Task: estimate the r2SCAN result for SrNi<sub>6</sub>Zn<sub>6</sub> (space group Immm).
Answer: unscreened Drude plasma energy 3.74 eV, minimum unscreened plasma energy over polarizations 2.79 eV, lowest plasmon frequency 12.60 eV, −Re(ε)/Im(ε) at a wavelength of 633 nm 0.53, α<sub>s</sub> (opaque sample) 35 % and luminous transmittance of a 10 nm thick film 28 %

Q: What does r2SCAN give for YMg<sub>11</sub>Au (space group C2/m)?
A: The unscreened Drude plasma energy is 4.45 eV, the minimum unscreened plasma energy over polarizations is 4.10 eV, the lowest plasmon frequency is 10.92 eV, the −Re(ε)/Im(ε) at a wavelength of 633 nm is 0.84, the α<sub>s</sub> (opaque sample) is 24 % and the luminous transmittance of a 10 nm thick film is 19 %.

Task: estimate the r2SCAN result for Sr3Au3Sn2 (space group Cmcm).
Answer: unscreened Drude plasma energy 3.08 eV, minimum unscreened plasma energy over polarizations 2.17 eV, lowest plasmon frequency 10.75 eV, −Re(ε)/Im(ε) at a wavelength of 633 nm 0.05, α<sub>s</sub> (opaque sample) 45 % and luminous transmittance of a 10 nm thick film 32 %

Task: estimate the r2SCAN result for WNiIr (space group Imm2).
Answer: unscreened Drude plasma energy 5.36 eV, minimum unscreened plasma energy over polarizations 3.22 eV, α<sub>s</sub> (opaque sample) 38 %, luminous transmittance of a 10 nm thick film 13 %, hyperbolic window width 0.00 eV and avg. Im ε<sub>inter</sub> for λ from 800 to 2500 nm 37

Q: What does r2SCAN give for PuSe<sub>2</sub> (plutonium diselenide) (space group P4/nmm)?
A: The unscreened Drude plasma energy is 4.33 eV, the minimum unscreened plasma energy over polarizations is 0.42 eV, the lowest plasmon frequency is 17.85 eV, the −Re(ε)/Im(ε) at a wavelength of 633 nm is 0.06 and the α<sub>s</sub> (opaque sample) is 52 %.

Q: What does r2SCAN give for Ca3Pt2Ge3 (space group Cmcm)?
A: The unscreened Drude plasma energy is 3.52 eV, the minimum unscreened plasma energy over polarizations is 2.46 eV, the lowest plasmon frequency is 13.93 eV, the α<sub>s</sub> (opaque sample) is 49 %, the luminous transmittance of a 10 nm thick film is 33 % and the hyperbolic window width is 0.00 eV.

Task: estimate the r2SCAN result for Cu<sub>4</sub>ScTe<sub>4</sub> (space group I-42m).
Answer: unscreened Drude plasma energy 2.56 eV, lowest plasmon frequency 15.13 eV, α<sub>s</sub> (opaque sample) 69 %, luminous transmittance of a 10 nm thick film 53 %, hyperbolic window width 0.00 eV and avg. Im ε<sub>inter</sub> for λ from 800 to 2500 nm 3.0

Task: estimate the r2SCAN result for Sc<sub>2</sub>MgRh<sub>5</sub>Si<sub>2</sub> (space group P4/mbm).
Answer: unscreened Drude plasma energy 3.28 eV, minimum unscreened plasma energy over polarizations 1.58 eV, lowest plasmon frequency 18.70 eV, −Re(ε)/Im(ε) at a wavelength of 633 nm 0.14, α<sub>s</sub> (opaque sample) 43 % and luminous transmittance of a 10 nm thick film 32 %